DFT results

[WC] Co3CuInSb (P3m1) (remark: another spin order may be lower): total magnetization per formula unit = 1.13 μ_B
[DFT (r2SCAN)] SrSn2Se5 (strontium tin selenide) (C2/m): total magnetization per formula unit = 0.00 μ_B
[DFT (r2SCAN)] Li3Co2Fe2O8 (lithium cobalt iron oxide) (C2/m): total magnetization per formula unit = 3.0 μ_B
[r2SCAN+rVV10] GeIrF8 (P21212): total magnetization per formula unit = 0.00 μ_B
[DFT (r2SCAN)] Hf4C3F2 (P-3m1): total magnetization per formula unit = 0.00 μ_B
[HSEsol] K2BaGeSe4 (I-42m): total magnetization per formula unit = 0.00 μ_B
[DFT (PBE)] Li2WO4 (lithium tungsten oxide) (Fddd): total magnetization per formula unit = 0.00 μ_B
[r2SCAN+SOC] Hf2CoIr2NiAl2 (P-4m2) (remark: other calculations of this phase find no net moment): total magnetization per formula unit = 1.2 μ_B